Computed values

| formula | space group | functional | result |
|---|---|---|---|
| Al5Ga5OsRu4 | I4, No. 79 | r²SCAN | unit cell volume (Z = 2) 413.7 Å³; volume per atom 13.79 Å³ |
| Cd3Ti5 | Cmmm, No. 65 | GGA-PBEsol | unit cell volume (16 atoms) 280.6 Å³; volume per atom 17.54 Å³ |
| O6Pt3Sr | C2/m, No. 12 | r²SCAN | unit cell volume 309.6 Å³; number of formula units Z 2 |
| As3NaSn2 | Cmc2_1, No. 36 | GGA-PBEsol | unit cell volume 666.0 Å³; number of atoms in the cell 24 |